{"compound": "monoclinic Ba2 Bi1 I1 O3", "space_group": "P2₁", "method": "r2SCAN+rVV10", "cell volume V (Z = 2) [Å³]": 340.3}